Computed values

orthorhombic Mg2SeI2 (#72); r2SCAN; heat of formation: -1.22 eV/atom
cubic NiHfGe (#216), -2.4% biaxial strain in the (001) plane; PBE; calculated VBM–CBM gap: 0.50 eV
tetragonal PtCo2Ti (#123), kelvin: 600; PBEsol+DMFT at 600 K, paramagnetic; energy gap from paramagnetic DMFT: 0.0 eV
Zr2HfCN2 (I4/mmm), on the lattice of Ti2HfCN2; LDA; density of electronic states g(E) within roughly 0.2 eV on either side of the Fermi level: 0.231 states/eV per atom